L12 TiPd3, -2.4% [111] uniaxial strain by GGA-PBEsol => density of states within about 0.2 eV of the Fermi energy 0.545 states/eV per atom, mean carrier speed at the Fermi energy 2.138 10⁵ m/s, strain energy per atom 8.820 meV atom⁻¹, longitudinal stress in uniaxial tension (+) or compression (−) -8.118 GPa
NaCl-type NpN, (001) face, 4.8 Å thick layer by HSE06 (remark: doubtful: the cells may be in different spin or electronic states, so their differences needn't come from the stated change) => density of states within about 0.2 eV of the Fermi energy 0.266 states/eV per atom, DOS spin polarization near EF 82.35 %, highest spin moment of any atom 3.022 μB
MoIrAl, (001) surface slab, approximately 11 Å in thickness, {10-10}-oriented in the parent hexagonal frame, copper in place of the outermost aluminum by HSE06 => density of states within about 0.2 eV of the Fermi energy 0.588 states/eV per atom
In2B3N4As (#44), under biaxial strain of +4.5% in the (001) plane by r²SCAN+D3(BJ) (remark: doubtful: the k-mesh, or the interpolation on it, may be too coarse) => density of states within about 0.2 eV of the Fermi energy 0.215 states/eV per atom
FeTe3 (#11) by optB88-vdW => density of states within about 0.2 eV of the Fermi energy 0.732 states/eV per atom
FeCo3Pt (#11), at 4 GPa by GGA-PBEsol => density of states within about 0.2 eV of the Fermi energy 0.956 states/eV per atom, DOS spin polarization near EF -53.19 %, highest spin moment of any atom 2.627 μB
Fe3Ir (#59) by HISS => density of states within about 0.2 eV of the Fermi energy 0.283 states/eV per atom, DOS spin polarization near EF -33.79 %, highest spin moment of any atom 3.154 μB
HfRh5 (#65) by LDA => density of states within about 0.2 eV of the Fermi energy 1.155 states/eV per atom
Pt8NiPd (P4/m), -0.8% biaxial strain in the (001) plane by HSEsol => density of states within about 0.2 eV of the Fermi energy 0.525 states/eV per atom, DOS spin polarization near EF -30.12 %, highest spin moment of any atom 1.404 μB
ordered YP0.8Sb0.2 (#166), under biaxial strain of -4.5% in the (10-10) plane by GGA-PBEsol => density of states within about 0.2 eV of the Fermi energy 0.166 states/eV per atom, strain energy per atom 51.03 meV atom⁻¹, avg. in-plane stress (+ = tension) -7.899 GPa
Fe3Co (#71), under biaxial strain of +4.5% in the (010) plane, other dimensions fixed by r²SCAN => density of states within about 0.2 eV of the Fermi energy 0.405 states/eV per atom, mean carrier speed at the Fermi energy 5.275 10⁵ m/s, DOS spin polarization near EF -32.52 %, highest spin moment of any atom 2.995 μB, strain energy per atom 53.86 meV atom⁻¹, avg. in-plane stress (+ = tension) 14.92 GPa
TiAgAl2 (P4/mmm) by GGA-PBEsol => density of states within about 0.2 eV of the Fermi energy 0.562 states/eV per atom, mean carrier speed at the Fermi energy 3.746 10⁵ m/s, Hill-averaged shear modulus GH 50.31 GPa, polycrystalline Young's modulus (Hill) 132.1 GPa, elastic constant C11 200.7 GPa, elastic constant C12 51.15 GPa
Ni2CuIn2, (11-20) film, about 8 Å thick (on the ordered crystal's own axes), with Ag for the outermost In by GGA-PBEsol (remark: doubtful) => density of states within about 0.2 eV of the Fermi energy 0.504 states/eV per atom
Mg2Co2CuO5 (#38) by r²SCAN (remark: doubtful: the average over energy may be far from the value at the Fermi level itself, and can even change the other way) => density of states within about 0.2 eV of the Fermi energy 0.313 states/eV per atom
BaLaPt4 (#216) by PBEsol+SOC => density of states within about 0.2 eV of the Fermi energy 0.666 states/eV per atom
211 MAX phase V2AlC, under biaxial strain of +2.25% in the (10-10) plane, other dimensions fixed by GGA-PBEsol => density of states within about 0.2 eV of the Fermi energy 0.592 states/eV per atom, strain energy per atom 15.43 meV atom⁻¹, avg. in-plane stress (+ = tension) 9.153 GPa
Ca3AuN (#221) by WC => density of states within about 0.2 eV of the Fermi energy 0.522 states/eV per atom
Ge4C (R-3m), (11-20) surface, 5.6 Å film by vdW-DF2 => density of states within about 0.2 eV of the Fermi energy 0.332 states/eV per atom
Mg2Ta2Sc (I4/mmm) by GGA-PBEsol => density of states within about 0.2 eV of the Fermi energy 0.726 states/eV per atom
HfVWSi6 (#42) by HSE12s => density of states within about 0.2 eV of the Fermi energy 0.191 states/eV per atom
HfTa2Ru3 (P4/mmm) by optB88-vdW => density of states within about 0.2 eV of the Fermi energy 1.099 states/eV per atom
Ba2CaRuO6 (#87) by r²SCAN (remark: not the ground state) => density of states within about 0.2 eV of the Fermi energy 0.494 states/eV per atom, DOS spin polarization near EF 100 %, highest spin moment of any atom 1.399 μB
NbV6Mo2, (001) surface slab, ~9 Å thick, indexed on the ordered crystal's axes by SG4 => density of states within about 0.2 eV of the Fermi energy 1.384 states/eV per atom
NiPtBi3 (#11), +1.5% [001] uniaxial strain by GGA-PBEsol => density of states within about 0.2 eV of the Fermi energy 0.494 states/eV per atom, strain energy per atom 0.670 meV atom⁻¹, longitudinal stress in uniaxial tension (+) or compression (−) 0.761 GPa
Y3PtAl3Si2 (#189) by MS-B86bl => density of states within about 0.2 eV of the Fermi energy 0.372 states/eV per atom
Zr2WRu3Si3 (#38), under biaxial strain of -3% in the (001) plane by GGA-PBEsol => density of states within about 0.2 eV of the Fermi energy 0.526 states/eV per atom, strain energy per atom 34.62 meV atom⁻¹, avg. in-plane stress (+ = tension) -12.96 GPa
LaZnGe (#194) by GGA-PBEsol => density of states within about 0.2 eV of the Fermi energy 0.733 states/eV per atom, Hill-averaged shear modulus GH 57.75 GPa, polycrystalline Young's modulus (Hill) 139.5 GPa, elastic constant C11 173.9 GPa, elastic constant C12 44.60 GPa, elastic constant C13 44.68 GPa
Mo4Co3Ir (#25), at 6 GPa by SCAN => density of states within about 0.2 eV of the Fermi energy 0.861 states/eV per atom
Hf3Te2 (I4/mmm) by LDA => density of states within about 0.2 eV of the Fermi energy 0.534 states/eV per atom
MgZr3N (#47), -3.6% [100] uniaxial strain by MN15-L => density of states within about 0.2 eV of the Fermi energy 0.643 states/eV per atom
RhPt3Zn4 (#123) by HSE06 => density of states within about 0.2 eV of the Fermi energy 0.135 states/eV per atom, Hill-averaged shear modulus GH 74.46 GPa, polycrystalline Young's modulus (Hill) 197.4 GPa, elastic constant C11 308.1 GPa, elastic constant C12 100.2 GPa, elastic constant C13 156.8 GPa
Ba2Pt4InSn (#164), (10-10) face, 8.0 Å thick layer by GGA-PBEsol (remark: doubtful) => density of states within about 0.2 eV of the Fermi energy 0.395 states/eV per atom